Formula & Space group & Theory & Result \\
\hline
Y2Mo3N6 & Pbcn & r²SCAN & unit cell volume 517.4 Å³; number of formula units Z 4 \\
HgZr & P4/mmm & DFT-LDA & unit cell volume (2 atoms) 39.89 Å³ \\
ZnCo3Fe8O16 & P-4m2 & r²SCAN & unit cell volume 296.2 Å³; number of formula units Z 1 \\
ErPd2Si2 & I4/mmm & r²SCAN & conventional cell volume 168.1 Å³; number of formula units Z 2 \\
FeSc$_6$Se$_2$ & P$\bar{6}$2m & SevenNet-0 (machine-learned potential) & unit-cell volume 177.6 Å³; number of formula units Z 1 \\
HfLaNaO$_4$ & P4/nmm & GGA-PBEsol & volume of the conventional unit cell (Z = 2) 205.3 Å³ \\
CoKO$_7$V$_2$ & P2/c & PBE+U & unit cell volume (22 atoms) 271.5 Å³ \\
Mg$_3$Y & Pm$\bar{3}$m & rMS-RPBEl & cell volume (4 atoms) 104.5 Å³; volume per atom 26.12 Å³ \\